MgZnAl2 (#63) was studied in r²SCAN, where its elastic shear modulus equals 26 GPa and its E-modulus equals 70 GPa.

Within optB86b-vdW+U, BaSr2FeO5 (#71) is found to have an electronic density of states near the Fermi level (within about 0.4 eV) of 0.192 states/eV per atom, a spin polarization ratio near the Fermi energy of 95.43 % and a largest local magnetic moment (spin contribution) of 3.768 μ_B.

SrCdOSe (P63mc) was studied in PBEsol, where its frequency of the lowest Γ-point optical mode (negative values denote imaginary frequencies) equals 44.85 1/cm, its mean high-frequency relative permittivity equals 5.592 and its zero-frequency electronic refractive index (directional average) equals 2.365.

Within r²SCAN, Y4Si2C (#12) is found to have an elastic shear modulus of 47.2 GPa, an E-modulus of 118 GPa, a Poisson's ratio of 0.25, a density of 4.58 g/cm^3, a bulk modulus of elasticity of 76.1 GPa and a universal anisotropy of 2.6.

YSc2InN4 (#10) was studied in MACE-MPA-0 (machine-learned potential), where its average volume per atom equals 12.6 Å³/atom.

Electrons in Na2P2S6 (P21/m) was studied in HSE06 with spin–orbit coupling, where its thermopower at 900 K for a doping level of 1e+18 cm⁻³ equals -751 μV K⁻¹, its thermopower at 900 K for a doping level of 1e+19 cm⁻³ equals -552 μV K⁻¹, its thermopower at 900 K for a doping level of 1e+20 cm⁻³ equals -354 μV K⁻¹ and its thermopower at 900 K for a doping level of 1e+21 cm⁻³ equals -155 μV K⁻¹.

Within r²SCAN, Pd2CuHg2 (I4/mmm) is found to have a density of 13.26 g/cm^3, an E_hull (compound itself excluded from the hull) of 72 meV per atom, a crystal binding energy relative to isolated atoms of 2.71 eV atom⁻¹ and a Fermi-level density of states of 0.32 per eV per atom.

Nb2AlC MAX phase (#194) was studied in r²SCAN, where its formation energy equals -0.60 eV atom⁻¹.